## SrSb₂O₄ in C2/m, at 600 kelvin
r²SCAN+rVV10 results
lattice thermal conductivity: 2.2 W/m-K
κL (isotopically pure): 2.2 W/m-K
lattice thermal conductivity at a grain size of 100 nm: 1.9 W/m-K
phonon thermal diffusivity: 0.99 mm²/s
isochoric volumetric heat capacity: 2.18 MJ/(m³ K)
heat-capacity-weighted phonon–phonon linewidth in per cent of frequency: 7.2

## K2ZnF4 in I4/mmm, at 300 K
r2SCAN results
lattice thermal conductivity: 2.1 W/m-K
κL (isotopically pure): 2.1 W/m-K
lattice thermal conductivity at a grain size of 100 nm: 1.8 W/m-K
phonon thermal diffusivity: 0.85 mm²/s
isochoric volumetric heat capacity: 2.47 MJ/(m³ K)
heat-capacity-weighted phonon–phonon linewidth in per cent of frequency: 7.2

## Cd2Ge2AsP3 in C2, at 300 K
r2SCAN results
lattice thermal conductivity: 11 W/m-K
κL (isotopically pure): 11 W/m-K
lattice thermal conductivity at a grain size of 100 nm: 3.6 W/m-K
phonon thermal diffusivity: 6.5 mm²/s
isochoric volumetric heat capacity: 1.62 MJ/(m³ K)
heat-capacity-weighted phonon–phonon linewidth in per cent of frequency: 0.84

## Y₂CuInS₄ in Cmcm, at 300 kelvin
r2SCAN results
lattice thermal conductivity: 1.1 W/m-K
κL (isotopically pure): 1.1 W/m-K
lattice thermal conductivity at a grain size of 100 nm: 0.93 W/m-K
phonon thermal diffusivity: 0.63 mm²/s
isochoric volumetric heat capacity: 1.70 MJ/(m³ K)
heat-capacity-weighted phonon–phonon linewidth in per cent of frequency: 4.2

## sodium germanate in Cmc2₁, at 300 kelvin
r2SCAN results
lattice contribution to the thermal conductivity parallel to a: 4.3 W/m-K
b-axis lattice thermal conductivity: 4.5 W/m-K
lattice thermal conductivity along the c axis: 6.2 W/m-K

## monoclinic technetium dioxide, at 300 kelvin
r2SCAN results
lattice thermal conductivity: 30 W/m-K
κL (isotopically pure): 30 W/m-K
lattice thermal conductivity at a grain size of 100 nm: 16 W/m-K
phonon thermal diffusivity: 11 mm²/s
isochoric volumetric heat capacity: 2.78 MJ/(m³ K)
heat-capacity-weighted phonon–phonon linewidth in per cent of frequency: 0.75

## Ca2MgO3 in P-3m1, at 300 K
r2SCAN results
lattice contribution to the thermal conductivity parallel to a: 10 W/m-K
b-axis lattice thermal conductivity: 10 W/m-K
lattice thermal conductivity along the c axis: 12 W/m-K

## Y₃ScO₆ in R3̄, at 600 kelvin
r2SCAN results
lattice contribution to the thermal conductivity parallel to a: 6.2 W/m-K
b-axis lattice thermal conductivity: 6.2 W/m-K
lattice thermal conductivity along the c axis: 5.5 W/m-K

## Ba₄Sb₂O in I4mm, at 300 kelvin
r²SCAN+rVV10 results
lattice thermal conductivity: 1.3 W/m-K
κL (isotopically pure): 1.3 W/m-K
lattice thermal conductivity at a grain size of 100 nm: 0.96 W/m-K
phonon thermal diffusivity: 1.2 mm²/s
isochoric volumetric heat capacity: 1.12 MJ/(m³ K)
heat-capacity-weighted phonon–phonon linewidth in per cent of frequency: 3.6

## SrCaCo(PO4)2 in P-1, at 300 K
r²SCAN+U results
lattice contribution to the thermal conductivity parallel to a: 1.9 W/m-K
b-axis lattice thermal conductivity: 2.1 W/m-K
lattice thermal conductivity along the c axis: 1.9 W/m-K

## GaTeCl in Pnnm, at 300 kelvin
r²SCAN+rVV10 results
lattice contribution to the thermal conductivity parallel to a: 2.3 W/m-K
b-axis lattice thermal conductivity: 0.80 W/m-K
lattice thermal conductivity along the c axis: 3.4 W/m-K

## YCoF₅ in C2/c, at 300 kelvin
r²SCAN+U results
lattice contribution to the thermal conductivity parallel to a: 3.7 W/m-K
b-axis lattice thermal conductivity: 2.1 W/m-K
lattice thermal conductivity along the c axis: 2.7 W/m-K

## MnRhTiSe₄ in Cm, at 300 kelvin
r2SCAN results
remark: metallic, and in good metals electrons carry most of the heat; the lattice part leaves out scattering by electrons, so may be too high
lattice contribution to the thermal conductivity parallel to a: 1.2 W/m-K
b-axis lattice thermal conductivity: 2.0 W/m-K
lattice thermal conductivity along the c axis: 1.3 W/m-K

## AgCuSc₂O₄ in P6̄m2, at 600 kelvin
r2SCAN results
lattice thermal conductivity: 8.7 W/m-K
κL (isotopically pure): 8.7 W/m-K
lattice thermal conductivity at a grain size of 100 nm: 6.5 W/m-K
phonon thermal diffusivity: 3.0 mm²/s
isochoric volumetric heat capacity: 2.93 MJ/(m³ K)
heat-capacity-weighted phonon–phonon linewidth in per cent of frequency: 5.8

## erbium oxysulfide in P3̄m1, at 600 kelvin
r2SCAN results
lattice contribution to the thermal conductivity parallel to a: 8.2 W/m-K
b-axis lattice thermal conductivity: 8.2 W/m-K
lattice thermal conductivity along the c axis: 5.5 W/m-K

## Sr3P3N7 in P2/c, at 600 K
r2SCAN results
lattice thermal conductivity: 2.7 W/m-K
κL (isotopically pure): 2.7 W/m-K
lattice thermal conductivity at a grain size of 100 nm: 2.2 W/m-K
phonon thermal diffusivity: 1.0 mm²/s
isochoric volumetric heat capacity: 2.66 MJ/(m³ K)
heat-capacity-weighted phonon–phonon linewidth in per cent of frequency: 2.8